Formula & Space group & Functional & Result \\
\hline
hexagonal Zr$_{4}$GeC$_{3}$ & P6$_{3}$/mmc & DFT (r2SCAN) & energy above hull 0.0 meV/atom; cohesive energy 7.16 eV/atom; states at Fermi level 0.24 per eV per atom; unenhanced Sommerfeld coefficient 4.40 mJ/(mol K²); density 6.62 g/cm³ \\
monoclinic Na$_{5}$PbO$_{5}$ & C2/m & DFT (r2SCAN) & energy above hull 70 meV/atom; cohesive energy 3.37 eV/atom; states at Fermi level 0.27 per eV per atom; unenhanced Sommerfeld coefficient 6.9 mJ/(mol K²); density 4.37 g/cm³; formation energy with spin-orbit coupling -1.316 eV/atom \\